Calculated properties

When Ca2Ni4As3P (P-4m2) is calculated with DFT-r2SCAN, the atomic volume is 15.7 A^3/atom.